Simulation summary

Cs2HgSnTe4 in Fddd, #70, temperature: 300 by Boltzmann equation in PET-MAD, on a structure that the potential relaxed and DFT didn't -> MLIP-predicted mean relative line width of the phonon modes at 300 K from the Peierls-Boltzmann equation 9.30 %
Ag2Ni2Mn3FePd2(PO4)6 in C2, temperature: 300 by Boltzmann equation in PET-OMat, on a structure that the potential relaxed and DFT didn't -> MLIP-predicted mean relative line width of the phonon modes at 300 K from the Peierls-Boltzmann equation 3.70 %, coherence fraction κC/κL at 300 K (MLIP, BTE) 46.71 %, relative weight of the four-phonon channel in the scattering of phonons that carry heat, from MLIP-based Boltzmann transport at 300 K 9.5 %, phonon mean free path at which the normalized cumulative κL reaches 0.5 (BTE with an MLFF, T = 300 K) 3.5 nm